Simulation summary

With PET-OMAD-S (machine-learned potential), we obtain for trigonal Cu2ZrP2 [P-3m1] a cell volume V (Z = 1) of 75.07 Å³.

With r2SCAN+D4, we obtain for monoclinic C5H5NCl2 [Cm] a volume of the conventional unit cell (Z = 2) of 335.4 Å³ and a volume per atom of 12.90 Å³.

Calculations on cubic Ru2FePb [Fm-3m] with PET-OMat-S (machine-learned potential) yield a cell volume V of 254.1 Å³ and a number of formula units Z of 4.

With PBEsol, we obtain for AlB2-type HfB2 [P6/mmm] a unit-cell volume (3 atoms) of 29.32 Å³.

With MACE-MPA-0 (machine-learned potential), we obtain for MgCdZn2O4 [P4/mmm] a volume of the conventional unit cell of 88.29 Å³ and a number of formula units Z of 1.

With PBEsol, we obtain for tetragonal Rh3Sn [I4/mmm] a unit-cell volume (Z = 2) of 119.0 Å³.

With r²SCAN, we obtain for Al2Se3S2 [Cm] a unit-cell volume (14 atoms) of 333.4 Å³.

With PET-MAD-S 1.6 (machine-learned potential), we obtain for hexagonal HgZnS2 [P63mc] a cell volume of 181.4 Å³ and a number of formula units Z of 2.

With rev-vdW-DF2, we obtain for villiaumite (NaF) a unit-cell volume (Z = 4) of 100.9 Å³.

With r²SCAN, we obtain for hexagonal Nb3Te4 [P63/m] a unit cell volume (14 atoms) of 370.7 Å³.

With r²SCAN, we obtain for orthorhombic Ir5Ga6 [Immm] a volume of the conventional unit cell of 321.0 Å³, a number of formula units Z of 2 and a volume per atom of 14.59 Å³.

Calculations on monoclinic Mg2Cu4Zn3 [C2/m] with r²SCAN yield a cell volume of 247.7 Å³ and a number of formula units Z of 2.